Simulation summary

MgIn<sub>7</sub>V<sub>7</sub>O<sub>28</sub>(SO<sub>4</sub>) [P1, no. 1] | r2SCANh | total spin moment: 0.00 μB per formula unit
LiFeHfZrO6 [R3] | HSEsol (remark: another spin order may be lower) | total spin moment per formula unit: 5.0 μB